Calculated properties

Compound  Symmetry  System  Method  Result
Ag<sub>2</sub>Ba<sub>2</sub>AsP  #187  holes  HSE06 + SOC  highest power factor over relaxation time (with a coefficient of at least 100 microvolt per K, 300 K) 4.3 ×10¹⁰ W/(m K² s)
UMn<sub>2</sub>Na<sub>2</sub>Se<sub>6</sub>  #12  -  r²SCAN+rVV10  sizes of spin moments (with spin-orbit coupling, Mn) 4.12 μB; sizes of spin moments (with spin-orbit coupling, U) 1.44 μB; net spin moment (with spin-orbit coupling) 9.94 μB per formula unit
Zn<sub>5</sub>Ir<sub>3</sub>  #139  -  r2SCAN meta-GGA  calculated band gap 0.00 eV
C<sub>14</sub>H<sub>10</sub>Cl<sub>4</sub>Fe<sub>2</sub>N<sub>8</sub>  #14  -  r²SCAN+rVV10  shear modulus 9.5 GPa; Young's modulus 24.8 GPa; Poisson ratio 0.30; density 2.13 g/cm³; hydrostatic bulk modulus 20.2 GPa; universal anisotropy index 2.0